compound & symmetry & case & theory & remark & result \\
\hline
Ag$_{3}$Bi$_{2}$Pd$_{4}$ & P$\bar{3}$m1, No. 164 & - & r2SCAN & - & states at the Fermi level 0.34 per eV per atom \\
Rb2Mn2(SO4)3 & P213 & - & r2SCAN+U & - & nearest neighbours (S–O) 1.47 Å; nearest neighbours (Mn–O) 2.15 Å; nearest neighbours (Rb–O) 2.96 Å \\
VAl4C4 & P21/m & - & r2SCAN & - & energy of formation -0.15 eV per atom \\
Ge$_{3}$N$_{8}$Si$_{3}$ & R3, No. 146 & +1.5% biaxial strain in the (0001) plane & PBEsol & - & volume 10.7 Å³ per atom \\
ML GaSe contacted by Ti(10$\bar{1}$1) & - & - & r2SCAN+rVV10 & the sheet didn't stay whole & unrelaxed work of separation 4.593 J/m²; spacing 1.825 Å; work function of the contact 4.264 eV; change of vacuum level on adding the sheet 0.717 eV \\
Ca2MgSi2O7 & P21/c & - & r2SCAN & - & electron density of states mass 0.47 m_e; effective density of conduction states at 300 K 8.2e+18 per cm³; distance to the next conduction band 1.55 eV; hole mass 6.3 m_e; hole density of states mass 5.5 m_e; effective density of valence states at 300 K 3.2e+20 per cm³ \\
AuF$_{5}$Pb & C2/c, No. 15 & - & r2SCAN+rVV10 & - & field gradient Vzz (Pb) 22.9 ×10²¹ V/m²; field gradient's asymmetry (Pb) 0.63 \\
Pt$_{3}$Sc$_{2}$Si$_{2}$ & Pbam, No. 55 & hole carriers & HSE06 with spin–orbit coupling & - & Seebeck coefficient at 300 K (doping 1e+18 per cm³) 16 μV/K; Seebeck coefficient at 300 K (doping 1e+19 per cm³) 16 μV/K; Seebeck coefficient at 300 K (doping 1e+20 per cm³) 16 μV/K; Seebeck coefficient at 300 K (doping 1e+21 per cm³) 12 μV/K \\